{"compound": "InAgBrI", "space_group": "P3m1", "method": "PBE+D3(BJ)", "unit cell volume [Å³]": 484.4, "number of atoms in the cell": 12}
{"compound": "Pd₁₅NbHf₂Si₃", "space_group": "Cmmm", "method": "PET-OMAD-S (machine-learned potential)", "unit cell volume [Å³]": 636.9, "number of atoms in the cell": 42, "volume per atom [Å³]": 15.16}
{"compound": "WAsO₄", "space_group": "C2/m", "method": "DFT (r2SCAN)", "unit-cell volume (Z = 4) [Å³]": 351.6}
{"compound": "NiAs-type RhBi", "space_group": "P63/mmc", "method": "WC", "unit cell volume [Å³]": 85.20, "number of formula units Z": 2}
{"compound": "ScCe₆O₁₂", "space_group": "R-3", "method": "DFT (r2SCAN)", "unit cell volume (hexagonal axes, Z = 3) [Å³]": 844.7, "volume per atom [Å³]": 14.82}
{"compound": "Sn₅CdSe₆", "space_group": "C2/m", "method": "DFT (r2SCAN)", "unit cell volume (Z = 2) [Å³]": 641.8}
{"compound": "karrooite (MgTi2O5)", "space_group": "Cmcm", "method": "DFT (r2SCAN)", "conventional cell volume [Å³]": 363.2, "number of atoms in the cell": 32, "volume per atom [Å³]": 11.35}
{"compound": "CdAs", "space_group": "Fm-3m", "method": "DFT (PBE)", "unit-cell volume (Z = 4) [Å³]": 180.3}
{"compound": "ZrYSbO₆", "space_group": "P312", "method": "MACE-MPA-0 (machine-learned potential)", "unit-cell volume (Z = 1) [Å³]": 123.8}
{"compound": "Nb₁₆Bi₁₅LuO₆₄", "space_group": "P1", "method": "DFT (r2SCAN)", "unit cell volume (96 atoms) [Å³]": 1309}
{"compound": "Al₂GaBAs₄", "space_group": "Pmm2", "method": "GFN1-xTB (tight binding)", "unit cell volume (Z = 1) [Å³]": 158.1}
{"compound": "PbLi₃KO₄", "space_group": "P-1", "method": "DFT (r2SCAN)", "volume of the conventional unit cell [Å³]": 221.2, "number of atoms in the cell": 18}
{"compound": "Ta₂YCs₂O₈", "space_group": "P4/mmm", "method": "SevenNet-0 (machine-learned potential)", "cell volume (13 atoms) [Å³]": 232.5}
{"compound": "Pt₃N", "space_group": "P6₃22", "method": "DFT (r2SCAN)", "volume of the conventional unit cell (8 atoms) [Å³]": 110.1}
{"compound": "NbZrN₂", "space_group": "P4/mmm", "method": "RPBE", "conventional cell volume [Å³]": 46.61, "number of formula units Z": 1}
{"compound": "Zn₂La₃Ge", "space_group": "P4/mmm", "method": "SG4", "cell volume V [Å³]": 150.6, "number of formula units Z": 1}